Simulation summary

[r2SCAN] SrMgSi₂ in No. 62: F_vib including zero-point energy at 50 K = 39 meV/atom, F_vib including zero-point energy at 100 K = 36 meV/atom, F_vib including zero-point energy at 200 K = 21 meV/atom, F_vib including zero-point energy at 298 K = -4 meV/atom, F_vib including zero-point energy at 600 K = -122 meV/atom, F_vib including zero-point energy at 1000 K = -337 meV/atom